First-principles data

Lu2O6Se [C2/c] by HSE06 → magnetic moment 0.00 μB/formula unit
β-CaB2H8 [P42/m] by r2SCAN → magnetic moment 0.00 μB/formula unit
Ga2NiFe5 [I4/mmm] by PBEsol (remark: another spin order may be lower) → magnetic moment 11.66 μB/formula unit
Ba3ScMn2O9 [P-3m1] by AM05 → magnetic moment 0.00 μB/formula unit
PuTeBr [Cmcm] by r2SCAN+rVV10 → magnetic moment 0.00 μB/formula unit
Ag3Cr [Pm-3m] by HSE06 (remark: another spin order may be lower) → magnetic moment 4.7 μB/formula unit
V2Ti3Si3 [P63/mcm] by r2SCAN → magnetic moment 0.00 μB/formula unit
Cu2ThSi2 [I4/mmm] by r2SCAN → magnetic moment 0.00 μB/formula unit
Lu2MgSn2 [I4/mmm] by r2SCAN → magnetic moment 0.00 μB/formula unit
AuBe5-type Ni5Hf by OFR2 → magnetic moment 0.00 μB/formula unit
NaGeN [P63mc] by r2SCAN → magnetic moment 0.00 μB/formula unit
Mn2Sc2Ca4O11 [P4/mmm] by HSEsol (remark: not the ground state) → magnetic moment 6.00 μB/formula unit
CdCa2Sr [Cmcm] by PBEsol → magnetic moment 0.00 μB/formula unit
tetragonal Mn2B [I4/mcm] by r2SCAN → magnetic moment 0.07 μB/formula unit
Cu2CoI4 [Fmm2] by mBJ → magnetic moment 0.00 μB/formula unit
TaHf2C2N [P63mc] by r2SCAN → magnetic moment 0.00 μB/formula unit